First-principles data

r2SCAN predicts that monoclinic Nb2V3Mo6 (space group C2/m) (remark: metallic, and in good metals electrons carry most of the heat) has a B/G of 2.87, a compressional wave velocity of 6.15 km s⁻¹, a S-wave velocity VS of 3.00 km s⁻¹, an average sound velocity of 3.37 km s⁻¹, a Debye temperature θD of 404 K and a theoretical minimum κL of 1.1 W/mK. r2SCAN predicts that tetragonal BaYSb (space group P4/nmm) (same cell size and shape as BaCaSb) has a DOS near EF (about ±0.2 eV) of 1.427 states/eV per atom. PBEsol predicts that monoclinic Ru7Si2O12 (space group C2/c) has a ΔHf of -0.9 eV atom⁻¹. PBEsol gives Al2PbZrO6 (space group R3) an effective mass of electrons of 1.91 m_e. rVV10 predicts that monoclinic elemental phosphorus (space group P2/m) (+0.5% uniaxial deformation along [010]) has a strain energy of 0.237 meV atom⁻¹ and a uniaxial stress σ (positive in tension) of 0.737 GPa. r2SCAN+U+rVV10 gives monoclinic RbLiMn2Cl6 (space group C2/c) a convex hull distance ΔE_hull of 100 meV atom⁻¹ and a density of 2.46 g/cc. r2SCAN predicts that orthorhombic MgNiAl2 (space group Cmcm) has an elastic stiffness C11 of 139 GPa, an elastic stiffness C12 of 59.0 GPa, an elastic stiffness C13 of 83.0 GPa, an elastic stiffness C22 of 154 GPa, an elastic stiffness C23 of 58.9 GPa and an elastic stiffness C33 of 155 GPa. r2SCAN gives trigonal Mg2PdAl6 (space group P-3m1) an elastic stiffness C11 of 129 GPa, an elastic stiffness C12 of 67.7 GPa, an elastic stiffness C13 of 46.1 GPa, an elastic stiffness C33 of 162 GPa, an elastic stiffness C44 of 8.5 GPa and an elastic stiffness C14 of 1.7 GPa. r2SCAN+rVV10 predicts that orthorhombic YAuSnTe3 (space group Pnma) has a convex hull distance ΔE_hull of 61 meV atom⁻¹, an E_coh of 3.94 eV atom⁻¹, a density of 7.39 g/cc and a formation enthalpy with spin-orbit coupling of -0.738 eV atom⁻¹. r2SCAN+rVV10 predicts that C15H20BrNO3 (space group P21) has a convex hull distance ΔE_hull of 202 meV atom⁻¹, an E_coh of 4.64 eV atom⁻¹ and a density of 1.57 g/cc. MS1 predicts that I substituting for Cl in a sheet of SbSeCl (1 in 12) (remark: doubtful) has an E_vac − E_CBM of 4.4 eV. r2SCAN with HSE06 band edges gives interstitial La in La2MoO6 (space group I41/acd) (in the growth that favours it most) a defect formation energy at the valence band maximum (q = +3) of -4.14 eV, a defect formation energy at the valence band maximum (q = +2) of -1.61 eV, a defect formation energy at the valence band maximum (q = +1) of 1.16 eV and a defect formation energy at the valence band maximum (q = 0) of 4.21 eV. PBEsol gives tetragonal SrNiRuGe2 (space group I-4m2) (biaxial ε∥ = -3%, (001) plane) a frequency of the lowest Γ-point optical mode (negative values denote imaginary frequencies) of 136.3 1/cm. r2SCAN predicts that monoclinic Y3ONSe2 (space group C2/m) (600 K) has a phonon frequency at 50% of cumulative κ_lat (grain size 100 nm) of 84 1/cm and a phonon frequency at 90% of cumulative κ_lat (grain size 100 nm) of 202 1/cm. r2SCAN+rVV10 predicts that monoclinic CsBa2Cl5 (space group P21/c) has an atomic volume of 32 Å3/atom. r2SCAN gives cubic ScRhZnGa (space group F-43m) an avg. Bader charge (Sc) of 1.49 e, an avg. Bader charge (Rh) of -1.15 e, an avg. Bader charge (Zn) of -0.09 e and an avg. Bader charge (Ga) of -0.25 e.